{"compound": "IrZn", "space_group": "C2/m", "method": "r2SCAN", "plasma frequency [eV]": 4.76, "rms Fermi velocity [×10⁵ m/s]": 6.82, "resistivity times mean free path [×10⁻¹⁶ Ω m²]": 15.9, "lowest plasma frequency [eV]": 3.14, "highest plasma frequency [eV]": 5.72, "resistivity times mean free path along best axis [×10⁻¹⁶ Ω m²]": 12.1}